First-principles data

Compound; Symmetry; Functional; Result
ThRuZn; Pnma; PBEsol; "unit-cell volume (12 atoms) 229.7 Å³; volume per atom 19.14 Å³"
ZrTi3Si4; Pm; LDA; "cell volume 119.8 Å³; number of formula units Z 1"
monoclinic Pt6 S1 Te5; Cm; PBEsol; "conventional cell volume 519.7 Å³; number of atoms in the cell 24"
Yb2ScTaO6; R3; r2SCAN; "unit cell volume (hexagonal axes) 390.3 Å³; number of atoms in the cell 30"
trigonal Al3 Co2 Pt1; P3m1; PBEsol; unit cell volume (Z = 1) 82.12 Å³
orthorhombic Bi4 Ca1 O9; Cmc21; r2SCAN; cell volume V (56 atoms) 814.2 Å³
ZrS3; P21/m; r2SCAN+D4; "cell volume 168.9 Å³; number of formula units Z 2"
magnesium scandium sulfide thiospinel; -; PBEsol; cell volume V (Z = 8) 1183 Å³